First-principles data

compound  symmetry  functional  result
Ca2Ir3PtGa4  P-4m2  r2SCAN meta-GGA  average Bader charge of Ca 1.46 e; average Bader charge of Ir -1.31 e; average Bader charge of Pt -0.97 e; average Bader charge of Ga 0.50 e
trigonal Hf4InAlC2  P-3m1  r2SCAN meta-GGA  average Bader charge of Hf 1.60 e; average Bader charge of In -0.92 e; average Bader charge of Al -0.90 e; average Bader charge of C -2.28 e
PdPt3Ge4  Pm  r2SCAN meta-GGA  average Bader charge of Pd -0.28 e; average Bader charge of Pt -0.66 e; average Bader charge of Ge 0.57 e
monoclinic Y5Br8  C2/m  r2SCAN+rVV10  average Bader charge of Br -0.78 e
C11H12N4O8Zn2  P-1  r2SCAN+rVV10  average Bader charge of Zn 1.38 e; average Bader charge of C 0.89 e; average Bader charge of O -1.25 e; average Bader charge of N -1.30 e; average Bader charge of H 0.22 e
monoclinic YPu5P6  C2/m  r2SCAN meta-GGA  average Bader charge of Y 1.84 e; average Bader charge of Pu 1.58 e; average Bader charge of P -1.62 e
Mg2RhAl  P4mm  r2SCAN meta-GGA  average Bader charge of Mg 1.20 e; average Bader charge of Rh -2.84 e; average Bader charge of Al 0.44 e
monoclinic NaMn5Cl12  C2/m  r2SCAN+U+rVV10  average Bader charge of Na 0.87 e; average Bader charge of Mn 1.48 e; average Bader charge of Cl -0.69 e
tetragonal Cr2Pd9Au  P4/mmm  r2SCAN meta-GGA  average Bader charge of Cr 1.04 e; average Bader charge of Pd -0.21 e; average Bader charge of Au -0.18 e
Ba5Ti4TaO15  Cmmm  r2SCAN+U  average Bader charge of Ba 1.57 e; average Bader charge of Ti 2.29 e; average Bader charge of Ta 2.95 e; average Bader charge of O -1.33 e
B2 CaCd  Pm-3m  r2SCAN meta-GGA  average Bader charge of Ca 1.31 e; average Bader charge of Cd -1.31 e
cubic NiHf2S4  Fd-3m  r2SCAN meta-GGA  average Bader charge of Ni 0.50 e; average Bader charge of Hf 2.12 e; average Bader charge of S -1.18 e
monoclinic Fe4Sb3  C2/m  r2SCAN meta-GGA  average Bader charge of Fe 0.20 e; average Bader charge of Sb -0.27 e
tetragonal Hf5Mn4Zn  P4/mmm  r2SCAN meta-GGA  average Bader charge of Hf 1.05 e; average Bader charge of Mn -1.05 e; average Bader charge of Zn -1.04 e
orthorhombic Tm2Ni3Si5  Ibam  r2SCAN meta-GGA  average Bader charge of Tm 1.62 e; average Bader charge of Ni -0.87 e; average Bader charge of Si -0.13 e
ScTiIrGa  P4mm  r2SCAN meta-GGA  average Bader charge of Sc 1.52 e; average Bader charge of Ti 1.39 e; average Bader charge of Ir -1.87 e; average Bader charge of Ga -1.05 e